{"compound": "monoclinic copper(III) fluoride", "space_group": "#12", "system": "biaxial ε_∥ = -0.8%, (001) plane", "method": "r2SCAN+D3(BJ)", "magnetization M [μB/atom]": 0.50}
{"compound": "triclinic C22H24N2O6", "space_group": "#2", "method": "r2SCAN+rVV10", "C24 [GPa]": -1.8, "C25 [GPa]": -0.1, "C26 [GPa]": -0.6, "C34 [GPa]": 6.6, "C35 [GPa]": 4.5, "C36 [GPa]": 2.0}
{"compound": "tetragonal FeTa2Ga2", "space_group": "#127", "method": "PBEsol+DMFT", "calculated energy band gap [eV]": 0.00}
{"compound": "tetragonal Sr2Zn4InGe3", "space_group": "#115", "system": "(100) surface, top layer SrZn2Ge2, then SrZn2InGe and, on the other side, top layer SrZn2InGe, then SrZn2Ge2", "method": "r2SCAN", "averaged surface energy E_surf [J m⁻²]": 0.78, "average isotropic surface stress (positive = tensile) [N/m]": 1.5}